At the r2SCAN+SOC level, AgCu<sub>3</sub>Cl<sub>4</sub> (space group I-42m) shows a spin-orbit splitting energy Δ<sub>0</sub> of the valence band of 0.099 eV, a valence-band spin-splitting energy of 0.00 meV, a k-linear spin-splitting coefficient of the valence band of 0.09 eV Å and a spin splitting Δ<sub>CB</sub> of 0.00 meV.
According to r2SCAN+SOC, BaCeO<sub>3</sub> (space group Imma) has a spin-orbit splitting energy Δ<sub>0</sub> of the valence band of 0.49 eV, a valence-band spin-splitting energy of 0.00 meV, a k-linear spin-splitting coefficient of the valence band of 0.00 eV Å, a spin splitting Δ<sub>CB</sub> of 0.00 meV and a linear spin-splitting coefficient of the conduction band of 0.00 eV Å.
At the r2SCAN+SOC level, ordered CaTe<sub>0.75</sub>S<sub>0.25</sub> (space group P2/c) shows a spin-orbit splitting energy Δ<sub>0</sub> of the valence band of 0.75 eV, a valence-band spin-splitting energy of 0.00 meV, a k-linear spin-splitting coefficient of the valence band of 0.00 eV Å, a spin splitting Δ<sub>CB</sub> of 0.00 meV and a linear spin-splitting coefficient of the conduction band of 0.00 eV Å.
According to r2SCAN+SOC, Na<sub>2</sub>SrCdAs<sub>2</sub> (space group Pmc2<sub>1</sub>) has a spin-orbit splitting energy Δ<sub>0</sub> of the valence band of 0.24 eV, a valence-band spin-splitting energy of 13 meV, a k-linear spin-splitting coefficient of the valence band of 0.65 eV Å and a spin splitting Δ<sub>CB</sub> of 0.00 meV.
According to r2SCAN+SOC, Au3VSe4 (space group P-43m) has a spin-orbit splitting energy Δ<sub>0</sub> of the valence band of 0.048 eV, a valence-band spin-splitting energy of 0.00 meV and a spin splitting Δ<sub>CB</sub> of 0.00 meV.
According to r2SCAN+SOC, cubic Zn<sub>3</sub>N<sub>2</sub> has a spin-orbit splitting energy Δ<sub>0</sub> of the valence band of 0.031 eV, a valence-band spin-splitting energy of 0.00 meV, a k-linear spin-splitting coefficient of the valence band of 0.00 eV Å, a spin splitting Δ<sub>CB</sub> of 0.00 meV and a linear spin-splitting coefficient of the conduction band of 0.00 eV Å.
According to r2SCAN+SOC, CaTiS<sub>3</sub> (space group Pnma) has a spin-orbit splitting energy Δ<sub>0</sub> of the valence band of 0.10 eV, a valence-band spin-splitting energy of 0.00 meV, a k-linear spin-splitting coefficient of the valence band of 0.00 eV Å, a spin splitting Δ<sub>CB</sub> of 0.00 meV and a linear spin-splitting coefficient of the conduction band of 0.00 eV Å.
At the r2SCAN+SOC level, SrLaAgSe2S (space group Cmcm) shows a spin-orbit splitting energy Δ<sub>0</sub> of the valence band of 0.16 eV, a valence-band spin-splitting energy of 0.00 meV, a k-linear spin-splitting coefficient of the valence band of 0.00 eV Å, a spin splitting Δ<sub>CB</sub> of 0.00 meV and a linear spin-splitting coefficient of the conduction band of 0.00 eV Å.